revPBE+D3 run on C15 LaPt₂ finished: net magnetic moment = 0.00 μB per formula unit
r2SCAN run on Zn16TaSi15O48 (P1) (remark: the magnetic order is undecided) finished: net magnetic moment = 1.00 μB per formula unit